DFT results

crystal & space group & functional & result \\
\hline
BaO$_{3}$ & Aea2 & r2SCANh & unit cell volume 267.0 Å³; number of atoms in the cell 16 \\
Sn$_{2}$S$_{3}$Se & P2$_{1}$/m & PBE+D3(BJ) & conventional cell volume 278.3 Å³; number of formula units Z 2; volume per atom 23.19 Å³ \\
fluorite calcium fluoride & - & r2SCAN+rVV10 & cell volume V 159.0 Å³; number of formula units Z 4 \\
ordered Hf$_{0.5}$Ti$_{1.5}$VSi$_{2}$Ge & Pmm2 & r2SCAN meta-GGA & unit cell volume (12 atoms) 177.5 Å³ \\
Na$_{3}$AsTe$_{4}$ & P$\bar{4}$2$_{1}$c & SevenNet-l3i5 (machine-learned potential) & cell volume (Z = 2) 501.4 Å³ \\
Sc$_{3}$Rh$_{2}$Al & P4/mmm & r2SCAN meta-GGA & volume of the unit cell (Z = 1) 104.9 Å³; volume per atom 17.48 Å³ \\
Ba$_{2}$ZnN$_{2}$ & I4/mmm & r2SCAN meta-GGA & volume of the conventional unit cell (10 atoms) 225.0 Å³ \\
Al$_{3}$GaAs$_{4}$ & P$\bar{4}$3m & PET-OMAD-S+D3(BJ) (machine-learned potential) & unit-cell volume 177.6 Å³; number of formula units Z 1 \\
HfNiP & P$\bar{6}$m2 & r2SCAN meta-GGA & conventional cell volume (Z = 1) 43.02 Å³ \\
ZnSnO$_{2}$ & Imma & PBE+D3(BJ) & cell volume V (Z = 4) 269.4 Å³; volume per atom 16.84 Å³ \\
anatase-type tin dioxide & I4$_{1}$/amd & r2SCAN meta-GGA & volume of the unit cell 163.2 Å³; number of formula units Z 4 \\
Li3TaSe4 & I-42m & DFT-LDA & unit cell volume (16 atoms) 377.4 Å³ \\
Zr2AuAg & I4/mmm & EAM (force field) & unit-cell volume 165.7 Å³; number of formula units Z 2; volume per atom 20.72 Å³ \\
CuCr3V2S8 & Cm & r2SCAN meta-GGA & unit-cell volume (Z = 2) 476.3 Å³ \\
WO3 & Pna21 & r2SCAN+U & unit-cell volume (48 atoms) 725.3 Å³ \\
Na2TiMoO6 & R3 & GGA-PBEsol & unit-cell volume (hexagonal axes) 337.7 Å³; number of formula units Z 3 \\
Lu2GaAlO6 & C2/m & SevenNet-0 (machine-learned potential) & cell volume V 224.0 Å³; number of formula units Z 2 \\
Ba$_{2}$CoOsO$_{6}$ & C2/m & r2SCAN meta-GGA & unit cell volume (40 atoms) 538.4 Å³ \\
Mg$_{2}$PbSiAs$_{4}$ & I$\bar{4}$ & HISS & volume of the conventional unit cell (Z = 2) 412.5 Å³ \\
Pt$_{2}$BP$_{7}$F$_{24}$ & Pm & HSE06+D3 & unit cell volume (Z = 1) 569.2 Å³ \\
Fe$_{5}$Sn$_{7}$ & I4mm & r2SCAN meta-GGA & unit cell volume 468.0 Å³; number of formula units Z 2; volume per atom 19.50 Å³ \\
HoBiSe & P4/nmm & r2SCAN meta-GGA & conventional cell volume 160.1 Å³; number of formula units Z 2 \\
NiPd2Pt2 & I4/mmm & r2SCAN meta-GGA & conventional cell volume 142.9 Å³; number of formula units Z 2 \\
PbPu(AsO4)2 & C2/m & r2SCAN meta-GGA & cell volume 385.4 Å³; number of formula units Z 2 \\